crystal; symmetry; case; functional; calculated electronic band gap [eV]
RuIn3; P42/mnm, #136; (110) plane strained biaxially by -0.75%; HSE06 hybrid DFT; 0.52